Calculated properties

* Hf9Mn6CoIn14 in Fm-3m, #225: DFT-PBE (remark: another spin order may be lower) magnetic moment 5.25 μB/formula unit
* Sc4Mg3Ag3 in P21/m, #11: DFT (r2SCAN) net magnetic moment per formula unit 0.00 μB
* Ag5CoF8 in I-4: r2SCAN+U total magnetic moment 4.00 μB/formula unit
* Ce2Ni12P7 in P-6, #174: DFT (r2SCAN) (remark: the magnetic order is undecided) magnetic moment 1.00 μB per formula unit
* Fe2AlS4 in R3m: DFT (r2SCAN) (remark: the magnetic order is undecided) net moment 4.00 μB per formula unit
* ZrRuGe in Ima2, #46: DFT-PBE magnetic moment per formula unit 0.00 μB
* Fe14AlPb in Cmmm: hybrid DFT (HSE06) (remark: doubtful: the cell isn't fully relaxed; another spin order may be lower) total magnetic moment 41.48 μB/formula unit
* CoAl5 in P-3m1: HISS (remark: doubtful: the cells may be in different spin or electronic states, so their differences needn't come from the stated change; another spin order may be lower) magnetic moment per formula unit 1.57 μB
* NbAsSe2 in R-3m, #166: DFT (r2SCAN) (remark: the magnetic order is undecided) net moment 0.9 μB per formula unit
* LuGaI in P-3m1, #164: r2SCAN+rVV10 net moment 0.00 μB/formula unit
* Cs3Pb2I2Cl5 in I4/mmm, #139: r2SCAN+rVV10 magnetic moment per formula unit 0.00 μB
* Bi5Se8 in F-43m, #216: r2SCAN+rVV10 (remark: the magnetic order is undecided) net moment 0.73 μB per formula unit
* ScHfIrCo in F-43m, #216: r2SCAN+SOC net magnetic moment 1.03 μB per formula unit
* V3O3(PO4) in R3m, #160: r2SCAN+U magnetic moment per formula unit 6.00 μB
* GaHF4 in Imma, #74: r2SCAN+rVV10 magnetic moment 0.00 μB per formula unit
* SrCaAu2As2 in Pnnm: r2SCAN+rVV10 magnetic moment 0.00 μB per formula unit
* HfPdAl in Pnma, #62: DFT (r2SCAN) total spin moment per formula unit 0.00 μB
* LiBe2BO4 in Pmn21: DFT (r2SCAN) net moment per formula unit 0.00 μB
* Cd3SnP2S2 in Pmc21, #26: r2SCAN+rVV10 net moment 0.00 μB/formula unit
* ScIn(NH2)S2Cl in P21/m: HSE06+D3 net moment 0.00 μB per formula unit
* FeSbO4 in Cmmm, #65: r2SCAN+rVV10 (remark: other calculations of this phase find no net moment) net moment 5.00 μB/formula unit
* Ba3Co(CN)3 in P63/m, #176: DFT-PBE net magnetic moment 0.00 μB per formula unit
* TiCo in Pm-3m, #221: DFT (LDA) (remark: doubtful) net moment 0.00 μB per formula unit
* RhBe16Sn15As32 in P2, #3: DFT (r2SCAN) net magnetic moment 0.00 μB per formula unit